First-principles data

formula; symmetry; functional; result
Nb2TiN3; Cm; r²SCAN; "volume of the conventional unit cell 125.7 Å³; number of formula units Z 2"
PbZrO4; I41/a; r²SCAN; "volume of the conventional unit cell 292.3 Å³; number of atoms in the cell 24"